Calculations on Li2TcBr6 in R-3, no. 148 with r2SCAN+rVV10 shifted to the HSE06 gap yield a direct absorption onset at α = 1 μm⁻¹ of 2.80 eV, a calculated absorption onset relative to the band gap of 0.07 eV, a direct absorption onset at α = 10 μm⁻¹ of 2.96 eV, an optical absorption coefficient for vertical transitions at a wavelength of 589 nm of 0.00 per μm and a limiting efficiency of a 0.5-micrometre-thick solar cell based on the direct absorption spectrum of 7.0 %. Calculations on the Sr 3d5/2 XPS peak of Sr4V3O10 in Immm, no. 71 with r2SCAN+U yield a binding energy relative to the Fermi level of 132.98 eV. Calculations on gamma′-Cu3Al with the RPA on formation and cohesion (on r2SCAN's orbitals) yield a cohesive energy in the random-phase approximation of 3.43 eV atom⁻¹ and an E_f (RPA) of -0.179 eV atom⁻¹. When Cu3Al (phase not stated) is measured, the formation enthalpy is -16.8 kcal/mol (298 K). Calculations on Y6AsTe3S2 in C2/m, no. 12 with r2SCAN+rVV10 yield a C11 of 137 GPa, a C12 of 40.2 GPa, a C13 of 55.8 GPa, a C22 of 138 GPa, a C23 of 55.7 GPa and a C33 of 128 GPa. With r2SCAN, we obtain for ZrTi5Fe6 in Cmmm, no. 65 an ε1 at 633 nm of 20 and an ε″(633 nm) of 35. With r2SCAN+rVV10, we obtain for a random solid solution of Cd0.875Sn0.125Se in P6_3mc, no. 186 (remark: The cell didn't keep the structure that is given, since its atoms moved up to 0.9 Å from their sites, so its values are those of a distorted form) a formation energy of -0.64 eV atom⁻¹. Calculations on Hf2MoSiC4 in P3m1, no. 156 with HSE06 (remark: doubtful: it includes the strain energy of another functional's geometry) yield a formation energy of 0.04 eV atom⁻¹. Calculations on RhCu2Al4 in Cmmm, no. 65 with PBEsol yield an elastic Debye temperature θD of 529.3 K. With HSE06, we obtain for Nb3Pd in Cmmm, no. 65 a DOS near EF (about ±0.4 eV) of 0.682 states/eV per atom. Calculations on TiTcBe4 in F-43m with r2SCAN yield an imaginary part of the interband dielectric function at 3 eV of 26 and an imaginary part of the interband dielectric function at 5 eV of 6.4. With r2SCAN, we obtain for ScMg14Zn in P4/mmm, no. 123 a reflectance at a wavelength of 450 nm of 83 %, a reflectance at a wavelength of 550 nm of 85 %, a reflectance at a wavelength of 633 nm of 85 % and a reflectance at a wavelength of 650 nm of 85 %. With r2SCAN, we obtain for Ba3LaIn4 in P4/mmm, no. 123 a Bader volume averaged over Ba sites of 31.2 Å3, a Bader volume averaged over La sites of 27.2 Å3 and a Bader volume averaged over In sites of 43.4 Å3. Calculations on the (001) surface of Sr2YRh4Sn3 in P-4m2 (ending in Rh over YSn) with r2SCAN yield an E_vac − EF of 3.82 eV. Calculations on melt-quenched amorphous boron phosphorus aluminum lithium oxide (P/(B+P+Al+Li) = 0.22, Al/(B+P+Al+Li) = 0.18, Li/(B+P+Al+Li) = 0.08) with r2SCAN+rVV10 (remark: a learned potential made the glass) yield a mass density (ρ) of 2.207 g/cm^3, a modulus of elasticity in tension of 42.522 GPa, an average cation coordination of 3.561, a mean bond length of 1.557 Å and a formation energy per atom (E_form) of -2.604 eV atom⁻¹. Calculations on interstitial O in amorphous TeO2 with HSE06 (remark: this method missed its lab check; a learned potential made the glass; only 2 of 6 sites gave a value) yield a standard deviation over sites of the vertical charge transition level above the VBM, charge -2 to -1 of 0.02 eV. Calculations on holes in AgAl3As2Te2 in P-4m2 with HSE06 + spin-orbit coupling yield a Seebeck coefficient α for a doping density of 1e+18/cm³ at 900 K of 739 μV/K, a Seebeck coefficient α for a doping density of 1e+19/cm³ at 900 K of 541 μV/K, a Seebeck coefficient α for a doping density of 1e+20/cm³ at 900 K of 343 μV/K and a Seebeck coefficient α for a doping density of 1e+21/cm³ at 900 K of 140 μV/K.